{"compound": "perovskite ScRhO₃", "method": "DD-r2SCANH with spin-orbit coupling", "DD-r²SCANH direct–fundamental gap difference Eg,dir − Eg [eV]": 0.01}
{"compound": "orthorhombic tellurium(VI) fluoride", "method": "DD-r2SCANH with spin-orbit coupling", "DD-r²SCANH direct–fundamental gap difference Eg,dir − Eg [eV]": 0.00}
{"compound": "MgTeO4", "space_group": "P2/c", "method": "DD-r2SCANH with spin-orbit coupling", "DD-r²SCANH direct–fundamental gap difference Eg,dir − Eg [eV]": 0.11}
{"compound": "Zn4PdO5", "space_group": "P2/m", "method": "DD-r2SCANH with spin-orbit coupling", "DD-r²SCANH direct–fundamental gap difference Eg,dir − Eg [eV]": 0.17}